Simulation summary

crystal & space group & case & functional & remark & result \\
\hline
ZrCu$_{4}$S$_{4}$ & I$\bar{4}$2m, no. 121 & - & HSE & - & high-frequency dielectric constant 6.83; index of refraction (n) 2.61; Δn 0.038; normal-incidence reflectance below the band gap 0.199; electronic part of the polarisability (α$_{el}$) 26.0 Å³ per formula unit \\
CdKGeO$_{3}$F & P$\bar{6}$m2, no. 187 & - & GGA-PBEsol & doubtful & m$_{h}$* (harmonic average over directions) 3.220 m_0 \\
La$_{4}$CaSi$_{3}$O$_{13}$ & P6$_{3}$, no. 173 & - & r²SCAN & - & formation energy per atom -3.57 eV per atom \\
CuCaSrSi$_{3}$ & Fmmm, no. 69 & (0 0 1)-oriented surface, top layer half a layer of Sr, then 2 Si & r²SCAN & - & work function φ 2.61 eV \\
KB$_{21}$H$_{18}$ & C2, no. 5 & - & HSE & - & high-frequency dielectric constant 2.93; index of refraction (n) 1.71; Δn 0.138; normal-incidence reflectance below the band gap 0.069; electronic part of the polarisability (α$_{el}$) 35.3 Å³ per formula unit \\
fcc Cu(111) contact on tetragonal HgCdTe$_{2}$(112) [zincblende (110)], fit 4 & - & - & r2SCAN+rVV10 with HSE06 band edges & this method failed a lab check: a barrier's change between two metals on one substrate & E$_{c}$ − E$_{F}$ at the interface -0.300 eV; E$_{F}$ − E$_{v}$ at the interface 0.732 eV \\
Cs2Tl3NpO6 & C2/m & - & r²SCAN & - & calculated minimum direct band gap with spin-orbit coupling 0.95 eV \\
CrBeCsSe$_{3}$ & Cmcm, no. 63 & 300 K & r2SCAN+rVV10 & - & lattice contribution to the thermal conductivity 3.3 W m⁻¹ K⁻¹; k$_{L}$ (no isotope scattering) 3.4 W m⁻¹ K⁻¹; lattice thermal conductivity at a crystallite size of 100 nm 2.5 W m⁻¹ K⁻¹; lattice thermal diffusivity 2.1 mm²/s; volumetric specific heat at constant volume 1.55 MJ/(m³ K); heat-capacity-weighted relative anharmonic linewidth (% of phonon frequency) 1.4 \\
TeSeBr & Cmcm, no. 63 & - & r2SCAN+rVV10 & - & interband ε$_{2}$ at 0.5 eV 0.08; interband ε$_{2}$ at 0.75 eV 0.15; interband ε$_{2}$ at 1 eV 0.26; interband ε$_{2}$ at 1.25 eV 0.74; interband ε$_{2}$ at 1.5 eV 1.7; interband ε$_{2}$ at 2 eV 3.3 \\
cadmium germanium nitride & I$\bar{4}$2d, no. 122 & - & r²SCAN & - & minimum Ge–N interatomic distance 1.86 angstrom; minimum Cd–N interatomic distance 2.27 angstrom \\
C$_{14}$H$_{32}$Gd$_{2}$O$_{28}$ & P$\bar{1}$, no. 2 & - & HSE & - & calculated electronic band gap 5.69 eV \\
Al$_{4}$HfC$_{4}$ & P$\bar{3}$m1, no. 164 & isolated P solute atom & r²SCAN & - & heat of solution of phosphorus on the carbon sublattice -0.56 eV; ΔH$_{sol}$(P on C site) at saturation 0.55 eV; P_C defect relaxation volume ΔV$_{rel}$ 12.0 Å3 \\